Simulation summary

formula  symmetry  theory  remark  ratio of bulk to shear moduli (K/G)  longitudinal speed of sound [km s⁻¹]  shear-wave speed cs [km s⁻¹]  mean sound velocity vm [km s⁻¹]  TD [K]  minimum lattice thermal conductivity [W/m-K]
orthorhombic CuGa3Sc2  Pmm2  r2SCAN  metallic, and in good metals electrons carry most of the heat  1.46  5.57  3.33  3.69  427  1.0